thortveitite-structured scandium disilicate (110) with a rhodium(111) overlayer was studied in r2SCAN+rVV10 with HSE06 band edges, where its electron barrier equals 2.34 eV.